r2SCAN+rVV10 run on In3SbTe2 in P-3m1 finished: magnetic moment per formula unit = 0.00 μB